Li₃SbO₃ in R3m, rhombohedral; r2SCAN; total spin moment: 0.00 μB per formula unit
Ga₃Co₆Fe in P2₁/m, monoclinic; r2SCAN; total spin moment: 11.25 μB per formula unit
AgSr₂F₇ in P2₁/c, monoclinic; r2SCAN; net magnetic moment: 0.00 μB per formula unit
SnSb₂ in P-3m1, trigonal; r2SCAN; net moment per formula unit: 0.00 μB
Nb₃K₃Si₂O₁₃ in P31c, trigonal; r²SCAN+rVV10; net moment: 0.00 μB/formula unit
orthorhombic CrB; r²SCAN+rVV10 (remark: in its own antiferromagnetic order); magnetic moment: 0.00 μB/formula unit
PtCs₂ in P6₃/mmc, hexagonal; r2SCAN; net magnetic moment: 0.00 μB per formula unit
Mn3CdTeO8 in Fdd2; r2SCAN; magnetic moment: 0.00 μB/formula unit
ZrSc₂MgN₄ in P4/mmm, tetragonal; r2SCAN; total magnetic moment per formula unit: 0.00 μB
Gd₉C₂O₆Cl₂ in R-3m, rhombohedral; PBE; magnetic moment: 0.00 μB per formula unit
Ga₃Mn₂ in P4/mmm, tetragonal; r2SCAN; total spin moment per formula unit: 0.00 μB
CuNi₂Rh₃ in P3m1, trigonal; PBEsol (remark: another spin order may be lower); magnetic moment: 2.06 μB/formula unit
FeZr₃ in I-42m, tetragonal; PBEsol; total spin moment per formula unit: 0.00 μB
Sn₈Cd₇Cu₁₆BaS₃₂ in I-42m, tetragonal; r²SCANh; magnetic moment: 0.00 μB/formula unit
Ir₄Na₃Sb₄ in I-43m, cubic; PBE; magnetic moment: 0.00 μB/formula unit
NiWO4 in P2/c; PBEsol0 (remark: not the ground state); magnetic moment: 2.00 μB per formula unit
ZnMnF₄ in P2₁/c, monoclinic; SOGGA (remark: not the ground state); net moment per formula unit: 5.00 μB
ZnHg₄Te₅ in R3m, rhombohedral; HSE06+D3; magnetic moment: 0.00 μB/formula unit
NiSbAs in P2₁3, cubic; r²SCAN+rVV10; magnetic moment: 0.00 μB/formula unit
BaYb2CuO5 in Pnma; LDA; magnetic moment per formula unit: 1.19 μB
Ba₂SiS₄ in Pnma, orthorhombic; r²SCANh; magnetic moment: 0.00 μB per formula unit
Mn2Al2Si in P-3m1; mBEEF (remark: another spin order may be lower); magnetic moment per formula unit: 4.67 μB
Rh₂Ru₂Mn₂SiGe in P-4m2, tetragonal; AM05 (remark: another spin order may be lower); net magnetic moment: 8.02 μB per formula unit
PtNiCo₄Fe₆ in C2/m, monoclinic; PBEsol (remark: another spin order may be lower); total magnetic moment: 24.27 μB/formula unit
BiTe in P-3m1, trigonal; LDA; magnetic moment: 0.00 μB/formula unit
VCrO₃ in R3c, rhombohedral; PBE+U (remark: other calculations of this phase find no net moment); net magnetic moment: 1.0 μB per formula unit
V₂U₂CuAgO₁₂ in P2₁/c, monoclinic; r2SCAN; net magnetic moment: 0.00 μB per formula unit
SnCs₂GeBr₆ in Cm, monoclinic; r²SCAN+rVV10; magnetic moment per formula unit: 0.00 μB
TcLa₂C₂ in Pnma, orthorhombic; r2SCAN; magnetic moment: 0.00 μB/formula unit
α-MnS in Fm-3m; LDA (remark: not the ground state); total spin moment per formula unit: 4.25 μB
Co₃Nb₂Si in P6₃/mmc, hexagonal; r2SCAN; net magnetic moment: 0.00 μB/formula unit
ThNTe₂ in Cmcm, orthorhombic; rev-vdW-DF2; magnetic moment: 0.00 μB per formula unit